Crystal & Functional & Minimum interfacial distance [Å] & Interface dipole barrier [eV] \\
\hline
Pm-3m ErMg(110) on Ia-3 La2O3(110) & r2SCAN+rVV10 & 2.05 & 2.71 \\
Ta$_{2}$AlC(0001) deposited on Tb$_{2}$O$_{2}$Te(102) & r2SCAN+rVV10 & 2.13 & 2.44 \\
Pm-3m PrCd(100) on Cmc21 Ca3Ti2O7(100) & r2SCAN+rVV10 & 2.31 & 1.38 \\
I4/m Ti5Te4(110) on R-3c Ga2O3(01-12) & r2SCAN+rVV10 & 1.84 & -0.01 \\